DFT results

Task: estimate the LDA+U result for rhombohedral MgNiFe4O8 [R3m] (remark: not the ground state).
Answer: magnetic moment 22.00 μB per formula unit

Task: estimate the r2SCAN+D3 result for monoclinic KSb [P21/c].
Answer: magnetic moment 0.00 μB per formula unit

Q: What does r²SCAN give for CsNaZrSe3 [Cmcm]?
A: The magnetic moment is 0.00 μB per formula unit.

Q: What does AM05+SOC give for V2MnRu3 [P4/mmm] (remark: not the ground state)?
A: The magnetic moment is 4.26 μB per formula unit.

Q: What does GGA-PBE give for rhombohedral AlCrO3 [R3c]?
A: The magnetic moment is 3.0 μB per formula unit.

Task: estimate the r2SCAN+D4 result for monoclinic CuAl2O3(OH) [P21/c].
Answer: magnetic moment 0.00 μB per formula unit

Q: What does r2SCAN+U give for tetragonal Ca2FeO3Cl [P4/nmm]?
A: The magnetic moment is 0.00 μB per formula unit.

Q: What does r²SCAN give for C54 NbSi2 [Fddd]?
A: The magnetic moment is 0.00 μB per formula unit.

Task: estimate the BEEF-vdW result for tetragonal FeRuPt2 [P4/mmm] (remark: another spin order may be lower).
Answer: magnetic moment 4.09 μB per formula unit

Task: estimate the r2SCAN+rVV10 result for Ba3InAs3 [Cmce].
Answer: magnetic moment 0.00 μB per formula unit

Q: What does r²SCAN give for rhombohedral GdTlSeTe [R3m] (remark: another spin order may be lower)?
A: The magnetic moment is 7.0 μB per formula unit.

Task: estimate the r²SCAN result for orthorhombic YbIrGa [Pnma].
Answer: magnetic moment 0.00 μB per formula unit

Q: What does optB86b-vdW give for BaRh2P2 [I4/mmm]?
A: The magnetic moment is 0.00 μB per formula unit.

Q: What does RPBE give for cubic Mn5Si3O12 [Ia-3d]?
A: The magnetic moment is 3.0 μB per formula unit.

Q: What does r²SCAN give for tetragonal Na4GeS4 [P-421c]?
A: The magnetic moment is 0.00 μB per formula unit.

Task: estimate the r²SCAN result for Zr2Zn [I4/mmm].
Answer: magnetic moment 0.00 μB per formula unit

Task: estimate the GGA-PBEsol result for rhombohedral RbNbO3 [R3m].
Answer: magnetic moment 0.00 μB per formula unit

Task: estimate the r2SCAN+U result for orthorhombic Sr3NiO4 [Pmmm].
Answer: magnetic moment 0.00 μB per formula unit

Task: estimate the GGA-PBEsol result for NdAgSn [P63mc] (remark: other calculations of this phase find no net moment).
Answer: magnetic moment 3.25 μB per formula unit

Q: What does r²SCAN give for hexagonal MnV3S6 [P6322]?
A: The magnetic moment is 0.00 μB per formula unit.

Task: estimate the r²SCAN result for GdCo4B4 [P42/n].
Answer: magnetic moment 0.00 μB per formula unit

Task: estimate the r²SCAN result for SrMn4AlO7 [Cmc21] (remark: another spin order may be lower).
Answer: magnetic moment 1.00 μB per formula unit

Task: estimate the rev-vdW-DF2 result for FeTe2 [P-3m1] (remark: not the ground state).
Answer: magnetic moment 1.06 μB per formula unit

Q: What does r²SCAN give for monoclinic In2MnTi2S6 [C2/m]?
A: The magnetic moment is 5.00 μB per formula unit.